Computed values

Task: estimate the DFT-r2SCAN result for CuTa2O6 [P-1] (600 K).
Answer: frequency below which heat is carried in 100 nm grains (50%) 78 cm-1 and frequency below which heat is carried in 100 nm grains (90%) 340 cm-1

Q: What does r²SCAN+rVV10 give for Ba2Bi2Se5 [P-3m1]?
A: The layer electron affinity is 5.18 eV, the layer thickness between outermost nuclei is 14.69 Å, the layer strain when freed is -0.4 %, the layer spacing in the crystal is 17.28 Å and the shortest contact between layers is 3.66 Å.